Task: estimate the r2SCAN with spin–orbit coupling result for ZrP2S6 [R3].
Answer: valence spin splitting 9 meV and conduction spin splitting 35 meV

Q: What does r2SCAN with spin–orbit coupling give for ammonium dithiocarbamate [Pca21]?
A: The valence spin splitting is 10 meV and the conduction spin splitting is 0.00 meV.